First-principles data

formula; space group; theory; unit cell volume (8 atoms) [Å³]; volume per atom [Å³]
CoGe2V5; #115; MACE-MPA-0 (machine-learned potential); 102.7; 12.84